Ca₇ZrN₆ (Ibam, No. 72) by r2SCAN → unit cell volume (Z = 4) 967.7 Å³
InGa5Sb6 (P3m1) by PET-OMAD-S (machine-learned potential) → unit cell volume 354.0 Å³, number of formula units Z 1
Li₃YAs₂ (P3̄m1, No. 164) by PBEsol → volume of the unit cell (6 atoms) 101.9 Å³
Cs2GeP2 (Ibam) by r2SCAN → unit cell volume (20 atoms) 693.4 Å³
CdFe₂SiP (I4mm, No. 107) by vdW-DF-cx → volume of the conventional unit cell (10 atoms) 136.6 Å³, volume per atom 13.66 Å³
Mg₄ScPS₄ (Cm, No. 8) by r2SCAN → cell volume 363.0 Å³, number of atoms in the cell 20
Ge2SeTe (P21/m) by r2SCAN+rVV10 → unit cell volume (8 atoms) 205.5 Å³, volume per atom 25.69 Å³
Ba₂Bi₂O₂Te₃ (C2/m, No. 12) by r2SCAN → unit cell volume (18 atoms) 554.4 Å³
GaNbO₄ (C2/m, No. 12) by BEEF-vdW → conventional cell volume 310.2 Å³, number of atoms in the cell 24
Ba₂GaBiO₆ (Fm3̄m, No. 225) by HSE06 → unit cell volume 549.6 Å³, number of formula units Z 4
MgYAuCu (F4̄3m, No. 216) by PET-OMat-S (machine-learned potential) → unit cell volume 315.6 Å³, number of formula units Z 4
Na2Bi2S3Se (Imm2) by LDA → volume of the unit cell 369.6 Å³, number of formula units Z 2
MgTlCl₃ (Pm3̄m, No. 221) by vdW-DF-cx → unit cell volume 123.8 Å³, number of formula units Z 1
TiTa₄Se₅S₃ (P6₃mc, No. 186) by r2SCAN+rVV10 → conventional cell volume 507.3 Å³, number of atoms in the cell 26, volume per atom 19.51 Å³
BaCuInH₆ (F4̄3m, No. 216) by PBE → unit cell volume (36 atoms) 475.7 Å³
CsCaSb (P4/nmm) by LDA → unit-cell volume 237.4 Å³, number of atoms in the cell 6
Nb₂VC₃ (P3̄m1, No. 164) by WC → volume of the unit cell (Z = 1) 61.89 Å³
MnSnSb2O8 (Cmmm) by r2SCAN (remark: not the ground state) → cell volume 285.0 Å³, number of atoms in the cell 24
Pd₈Zn₂Bi (C2/m, No. 12) by r2SCAN → unit cell volume 342.1 Å³, number of atoms in the cell 22
Cs2Li2SSe (P4mm) by PBEsol → unit cell volume (6 atoms) 159.9 Å³
ScTi₃Se₆S₂ (P3̄m1, No. 164) by r2SCAN+rVV10 → cell volume V 261.0 Å³, number of atoms in the cell 12, volume per atom 21.75 Å³
NaSb (P2₁/c, No. 14) by PBE → conventional cell volume 485.9 Å³, number of formula units Z 8
Cs2CrO4 (Pnma) by revPBE → cell volume (Z = 4) 689.6 Å³
Mg2AgAlSe4 (I-42m) by TPSS → volume of the conventional unit cell 414.4 Å³, number of formula units Z 2
hexagonal ZrO by r2SCAN → unit cell volume (6 atoms) 77.21 Å³, volume per atom 12.87 Å³
Ni2Cu3Ag (Amm2) by PBE → unit-cell volume (12 atoms) 150.5 Å³
Nb₂Mo₂SSe₇ (P3m1, No. 156) by PBE+D3(BJ) → unit cell volume 240.8 Å³, number of formula units Z 1
hcp Tc (P63/mmc) by r2SCAN → unit-cell volume (2 atoms) 28.42 Å³
Al2Ga3P5 (Imm2) by r2SCAN → conventional cell volume (20 atoms) 407.6 Å³, volume per atom 20.38 Å³
HfZr2SiO8 (I-4) by PBEsol → unit-cell volume 253.2 Å³, number of formula units Z 2
Ag2RuBr6 (R-3) by rVV10 → conventional cell volume (hexagonal axes, Z = 3) 719.6 Å³
NaLiPdZnO4 (P2/m) by vdW-DF → cell volume (8 atoms) 88.88 Å³